With r²SCAN, we obtain for a (010) slab of lithium aluminum chloride (P2₁/c, monoclinic) (terminated by 2 Cl (out of AlCl₃) over AlCl (out of AlCl₃) and Cl) a specific surface energy of 0.05 J m⁻². With r²SCAN, we obtain for Mg₆Pd₂Sn intermetallic (Immm, orthorhombic) an unscreened free-carrier plasma energy ħω_p of 4.25 eV, a minimum unscreened ħω_p over polarizations of 3.92 eV, a lowest plasmon frequency of 10.05 eV, a plasmonic FOM (−Re ε/Im ε) at 633 nm of 0.98, a solar energy absorption of an opaque layer of 25 % and a visible light transmittance of a 10 nm film of 25 %. Calculations on Ag4Au3In2 (P-1) with r²SCAN yield an interband ε_2 at 0.5 eV of 121, an interband ε_2 at 0.75 eV of 65, an interband ε_2 at 1 eV of 32, an interband ε_2 at 1.25 eV of 19, an interband ε_2 at 1.5 eV of 15 and an interband ε_2 at 2 eV of 13. Calculations on CB electrons in LaAgO₂ (lanthanum silver oxide) (R3̄m, rhombohedral) with r2SCAN+SOC yield a Seebeck coefficient at 900 K and a carrier concentration of 1e+18 cm⁻³ of -710 uV/K, a Seebeck coefficient at 900 K and a carrier concentration of 1e+19 cm⁻³ of -512 uV/K, a Seebeck coefficient at 900 K and a carrier concentration of 1e+20 cm⁻³ of -322 uV/K and a Seebeck coefficient at 900 K and a carrier concentration of 1e+21 cm⁻³ of -159 uV/K. Calculations on Sc₂Ni₂Bi intermetallic (P4/mbm, tetragonal) with r²SCAN yield a worst-axis resistivity scaling figure of merit ρ_0 × λ of 23.4 ×10⁻¹⁶ Ω m². Calculations on RaBi2F12 (P1) with r²SCAN yield a heat of formation of -2.45 eV atom⁻¹. With r²SCAN, we obtain for K₂MgH₄ (potassium magnesium hydride) (I4/mmm, tetragonal) a heat of formation of -0.35 eV atom⁻¹. Calculations on a film of LuRh₂(100) [Fd3̄m] on Ca₃Ti₂O₇(100) [Cmc2₁] with r2SCAN+rVV10 (remark: this method failed a lab check: work of separation) yield an interface separation energy of 1.70 J m⁻².